DFT results

Q: What does DFT-PBE give for O3-type NaCoO2?
A: The theoretical Eg (direct) is 1.063 eV.

Task: estimate the DFT (LDA) result for K2MgC2O6 (R-3m).
Answer: theoretical Eg (direct) 3.958 eV

Q: What does DFT (LDA) give for diamond (C) (at 15 gigapascals)?
A: The theoretical Eg (direct) is 5.717 eV.
In experiments on C (diamond, Fd-3m) at ambient pressure, the smallest direct gap is 7.3 eV.

Task: estimate the GW (G0W0 from PBE) result for antifluorite Mg2Ge (Fm-3m, cubic).
Answer: theoretical Eg (direct) 1.784 eV
Measurements on it find a smallest direct gap of 1.64 eV (antifluorite, E0 transition at k = 0, tentative assignment, electroreflectance).

Q: What does vdW-DF-C09 give for thallium indium scandium fluoride (Tl2InScF6) (Fm-3m, cubic)?
A: The theoretical Eg (direct) is 2.289 eV.

Q: What does DFT-PBEsol give for zinc-blende CdTe (F-43m)?
A: The theoretical Eg (direct) is 0.625 eV.
Experiment gives it a band gap of 1.5 eV (sphalerite, at Γ).

Q: What does DFT-PBEsol give for magnesium zinc tin oxide (MgZnSn2O6) (Pm, monoclinic) (+1.5% axial strain in the [010] direction)?
A: The theoretical Eg (direct) is 0.404 eV.

Task: estimate the HSE06@PBE result for kalsilite KAlSiO4 (P31c, trigonal).
Answer: theoretical Eg (direct) 6.322 eV